Computed values

PBEsol predicts that Ba2BeN2 in #139 has a cell volume V (Z = 2) of 197.9 Å³ and a volume per atom of 19.79 Å³.